At the r2SCAN+rVV10 level, Li17Mg5Pd7Ge7Te4 (space group R3m) shows a plasma energy (minimum over polarisation directions) of 0.00 eV, an intermediate principal plasma energy normalized to the largest of 1, a solar-weighted absorptance of a planar surface of 43 %, a T_vis (daylight, 10 nm thick film) of 87 %, a localised surface plasmon Q factor (−ε_1/ε_2) for 633 nm light of 0.77 and a reflectance R at λ = 633 nm of 41 %.
At the DFT (r2SCAN) level, tetragonal Sc5CoIr4 (space group P4/mmm, no. 123) shows a Sc-3d N(E_F) per eV per Sc atom of 0.13, a Co-3d N(E_F) per eV per Co atom of 0.18 and an Ir-5d N(E_F) per eV per Ir atom of 0.15.
At the r2SCAN+U level, triclinic MgV5O10 (space group P1, no. 1) shows a T_Curie of 126 K, a MFA critical temperature T_c of 237 K, a Curie-Weiss temperature θ_CW of 197 K, a magnon band width of 174 meV, a D_sw of 101 meV Å² and an exchange stiffness constant A_ex of 1.6 pJ/m.
According to DFT (r2SCAN), the (1 1 0) surface of tetragonal Hf2Ta2Rh (space group I4/mmm, no. 139) has a workfunction of 4.36 eV.
According to DFT (r2SCAN), orthorhombic Hf4MnGa3 (space group Pmm2, no. 25) has a density of states at the Fermi level of 0.59 per eV per atom.
According to hybrid DFT (HSE06), I-42d AgInS2(101) on I-42d CdSiAs2(101), fit 2 (remark: this method missed its lab check) has a hole barrier from AgInS2 into CdSiAs2 of -0.04 eV and an electron barrier from CdSiAs2 into AgInS2 of -0.04 eV.
At the DFT (r2SCAN) level, orthorhombic BiMg2VO6 (space group Pnma, no. 62) shows a Fröhlich polaron constant α of conduction electrons of 5.44 and an averaged LO-phonon energy E_LO of 51 meV.
According to DFT (LDA), Sb substituting for Si in SrSiO3 (space group Pna21) (1 in 8) (remark: doubtful: it includes the strain energy of another functional's geometry) has a substitutional energy of 6.51 eV.
According to DFT (r2SCAN), triclinic Ba2B10O17 (space group P-1, no. 2) (remark: without LO-TO splitting) has an ω_max(Γ) of 1464 cm⁻¹.
According to hybrid DFT (HSE06), monoclinic BaSrLuBiO6 (space group Pc, no. 7) has a calculated direct gap E_g^dir of 3.64 eV and a bandgap calculated with spin–orbit coupling (SOC) of 3.44 eV.
At the r2SCAN+rVV10 level, Rb2K2BeP2 (space group R-3m) shows a basal-plane hole effective mass of 2.6 m_e and a hole effective mass along [001] of 2.8 m_e.
According to hybrid DFT (HSE06), trigonal AgScSe2 (space group P-3m1, no. 164) has a calculated VBM–CBM gap of 1.52 eV.
At the DFT (r2SCAN) level, tetragonal V5CrGa2 (space group I4/mmm, no. 139) shows a magnitude of C_Q(Ga) of 17.0 MHz and a highest-frequency Ga NQR line of 8.52 MHz.
At the rVV10 level, C10H14N4NiO10 (space group P-1) (at 6 GPa) shows an effective mass of electrons of 3.65 m_e.
At the r2SCAN+D3(BJ)-ATM level, monoclinic ZrSe2I2 (space group C2/m, no. 12) (+2% (001) biaxial strain) shows a volume per atom of 34.1 Å³/atom.
At the DFT (r2SCAN) level, rhombohedral Ba3Al2(HPO3)6 (space group R-3, no. 148) shows a rate of change of the band gap with pressure of -14.3 meV/GPa, a calculated bandgap volume deformation potential α_V of 0.96 eV, a calculated change in the smallest direct energy gap per unit volumetric strain of -0.03 eV and a bulk modulus of elasticity of 66.9 GPa.
At the DFT (r2SCAN) level, stillwellite-type SrBPO5 shows an elastic shear modulus of 60.0 GPa, an E-modulus of 149 GPa, a Poisson ratio of 0.25, a volumetric mass density of 3.75 g cm⁻³, a bulk modulus of elasticity of 97.9 GPa and a universal elastic anisotropy index of 0.28. In the lab, SrBPO5 (P3121) shows a density of 3.77 g/cm³ (trigonal, experimental density).
At the r2SCAN+rVV10 with HSE06 band edges level, a Zn-site vacancy in orthorhombic HgZn3Se4 (space group Pmn21, no. 31) (2a (0, 0.83, 0.49), allowed μ_i giving the lowest defect ΔH_f) shows a defect formation energy at the valence band maximum (q = +4) of 2.37 eV, a defect formation energy at the valence band maximum (q = +3) of 1.87 eV, a defect formation energy at the valence band maximum (q = +2) of 1.49 eV, a defect formation energy at the valence band maximum (q = +1) of 2.18 eV, a defect formation energy at the valence band maximum (q = 0) of 1.57 eV and a defect formation energy at the valence band maximum (q = -1) of 2.38 eV.
At the DFT (r2SCAN) level, hexagonal Nb2Ni3Ga (space group P63/mmc, no. 194) shows a m(Nb) of 0.55 μB and a m(Ni) of 0.44 μB.
According to r2SCAN with HSE06 band edges, a native Au interstitial in monoclinic AgAuO2 (space group P21/c, no. 14) (in equilibrium with the competing phases the host would decompose into) (remark: further charges may be stable) has a formation energy with the Fermi level at midgap of 1.38 eV.
According to r2SCAN+U, monoclinic In3UBr6 (space group P21/c, no. 14) has an E_hull of 27 meV atom⁻¹ and a volumetric mass density of 4.75 g cm⁻³.
At the DFT (r2SCAN) level, the (0 1 0) surface of orthorhombic DyCd3 (space group Cmcm, no. 63) (top layer 2 Cd, then Dy) shows a workfunction of 3.97 eV.
At the r2SCAN+rVV10 with HSE06 band edges level, H in an interstitial position in B1 PbTe (defect formation energy minimized over growth conditions) shows a defect formation energy at the valence band maximum (q = +1) of 1.25 eV and a defect formation energy at the valence band maximum (q = -1) of 2.82 eV.
At the DFT (r2SCAN) level, tetragonal Sr2Ni4SnAs3 (space group P-4m2, no. 115) shows an imaginary part of the interband dielectric function at 3 eV of 7.2 and an imaginary part of the interband dielectric function at 5 eV of 7.4.
At the r2SCAN+rVV10 level, CdH10C8O12 (space group P-1) shows an electron mass parallel to the a-axis of 1.1 m_e and an electron effective mass at 6° from the normal to the ac plane of 43 m_e.
At the RPBE level, Ta4AlC3 MAX phase shows an elastic stiffness coefficient c33 of 363 GPa, an elastic stiffness coefficient c44 of 166 GPa and an elastic stiffness coefficient c66 of 141 GPa.
At the SevenNet-l3i5+D3(BJ) (machine-learned potential) level, BiInO3 (space group Pmc21) shows an E_f of -1.41 eV/atom.
According to DFT (r2SCAN), HfZrW4 (space group F-43m) has a W–W nearest-neighbor distance of 2.69 Å, a nearest-neighbour bond length d(Hf–W) of 3.15 Å and a nearest-neighbour bond length d(Zr–W) of 3.15 Å.
At the DFT (r2SCAN) level, tetragonal HfP2S6 (space group P42/m, no. 84) shows a basal-plane hole effective mass of 1.9 m_e and a hole effective mass along [001] of 0.46 m_e.
According to DFT (r2SCAN), LaNi3Ga4 (space group P4/mmm) has a spectral position of the reflectivity minimum of 420 nm and a dip reflectivity R_dip of 45 %.
According to r2SCAN shifted to the HSE06 gap, tetragonal Zr3Ni4Sb2As2 (space group I-42m, no. 121) has a calculated onset–gap separation (E_onset − E_gap) of 0.59 eV, a photon energy at which the direct absorption coefficient reaches 10 μm⁻¹ of 1.66 eV, a 589 nm absorption coefficient due to k-conserving transitions of 32 per μm and a photovoltaic efficiency limit of a 0.5 μm film from direct optical transitions of 15.1 %.
According to DFT (r2SCAN), monoclinic Ca2ZnIn3 (space group Cm, no. 8) has an E_f of -0.51 eV/atom.